Simulation summary

Formula  Symmetry  System  Theory  Result
La3Ni2Ga3  C2/m  -  DFT (r2SCAN)  mean imaginary relative permittivity ε″ due to interband transitions in the 800–2500 nm range 41.9; ⟨σ_abs⟩/V over the 700–1350 nm band for a small sphere in H₂O 4.8 μm² per μm³; ⟨σ_abs⟩/V over the 400–700 nm band for a small sphere in H₂O 16.2 μm² per μm³
CdHgSeTe  Pmm2  +1% biaxial strain in the (010) plane  vdW-DF2  atomic volume 36.8 Å³/atom